DFT results

With r2SCAN+rVV10, we obtain for Bi6AuRh in R-3, #148 a spectral width of the indefinite-permittivity range of 0.00 eV and a mean imaginary part of the interband dielectric function from 800 to 2500 nm of 71.

Calculations on Ti2Al2CsF15 in C2, #5 with r2SCAN yield an atomic volume of 14 Å³ per atom.

Calculations on Cs2Cu(SeO4)2·4H2O in P21/c with r2SCAN yield an electron density-of-states effective mass of 19 m_0, a 300 K effective density of conduction-band states N_C of 2.1e+21 cm⁻³, an energy of the next same-spin conduction band above the lowest conduction band of 0.00 eV, an energy of the opposite-spin conduction band minimum above the CBM of 1.94 eV, a hole eff. mass of 21 m_0 and a m_dh* of 11 m_0.

With PBEsol, we obtain for Cu2YbSi2 in I4/mmm, #139 a lowest zone-center optical phonon frequency (negative if imaginary) of 107.6 1/cm.